Simulation summary

Crystal & Symmetry & Theory & Mean Ba Bader volume [Å³] & Mean Ru Bader volume [Å³] & Mean Ir Bader volume [Å³] & Mean O Bader volume [Å³] \\
\hline
Ba$_3$Ru$_2$IrO$_9$ & R$\bar{3}$m & DFT-r2SCAN & 22.3 & 10.2 & 11.9 & 12.2 \\